Calculated properties

| formula | space group | method | remark | result |
|---|---|---|---|---|
| Pb4MoWCr2O12 | I4/mmm | rSCAN | not the ground state; doubtful | unit cell volume 493.1 Å³; number of formula units Z 2; volume per atom 12.33 Å³ |
| TiSnSe₄ | P2/m | PBE+D3(BJ) | - | unit cell volume (6 atoms) 139.8 Å³; volume per atom 23.30 Å³ |
| Cd₆S₅Se | P3̄m1 | GGA-PBE | - | unit cell volume (Z = 1) 253.3 Å³ |
| Rb2KCu2Cl7 | I4/mmm | r²SCAN+rVV10 | - | unit cell volume (Z = 2) 583.2 Å³ |
| LiInO2 | I41/amd | r²SCAN+rVV10 | - | unit cell volume (16 atoms) 171.8 Å³ |
| ordered HgS₀.₂₅Se₀.₇₅ | Cm | Stillinger-Weber (force field) | - | unit cell volume (16 atoms) 437.5 Å³ |
| PbGeMo₂S₆ | Pc | r²SCAN+rVV10 | - | unit cell volume (Z = 2) 418.6 Å³; volume per atom 20.93 Å³ |
| In3GaAl2AsP5 | Cm | PET-OMAD-S (machine-learned potential) | - | unit cell volume 555.6 Å³; number of atoms in the cell 24; volume per atom 23.15 Å³ |
| ZrTi₃Si₃Ge | Pm | r²SCAN | - | unit cell volume 126.6 Å³; number of atoms in the cell 8 |
| Ti₂RuNiBi₂ | I4̄2d | GGA-PBEsol | - | unit cell volume 455.2 Å³; number of formula units Z 4; volume per atom 18.97 Å³ |
| MnV4O8(AsO4)3 | P-4 | r²SCAN+rVV10 | - | unit cell volume (Z = 1) 320.9 Å³ |
| HfPt₂Al | Fm3̄m | BEEF-vdW | - | unit cell volume 271.2 Å³; number of formula units Z 4 |
| TlF | P4/nmm | GGA-PBE | - | unit cell volume 111.3 Å³; number of formula units Z 2 |
| K2HgSnSe4 | I-42m | PET-OMAD-S (machine-learned potential) | - | unit cell volume (Z = 2) 444.6 Å³ |
| AgMg₂AlS₄ | I4̄2m | r²SCAN | - | unit cell volume 351.7 Å³; number of atoms in the cell 16 |
| Zr2NCl2 | P-3m1 | GGA-PBE | - | unit cell volume 101.0 Å³; number of formula units Z 1; volume per atom 20.20 Å³ |